At the r2SCAN level, tetragonal MnVO<sub>4</sub> in I4<sub>1</sub>md, no. 109 shows a total magnetic moment of 4.00 μB per formula unit.
According to HSE06, orthorhombic BaSrCoMnO<sub>5</sub> in Pmmm, no. 47 (remark: another spin order may be lower) has a magnetic moment of 6.00 μB per formula unit.
According to r²SCAN+U, pyrochlore Lu<sub>2</sub>V<sub>2</sub>O<sub>7</sub> has a magnetic moment of 2.00 μB/formula unit.
According to r²SCAN+rVV10, Ca3SnSe4 in Pm-3m has a magnetic moment of 0.00 μB/formula unit.